* Cs₂ScLuS₄ (space group P3̄m1, #164): PET-MAD-S 1.6+D3(BJ) (machine-learned potential) unit cell volume (Z = 1) 210.2 Å³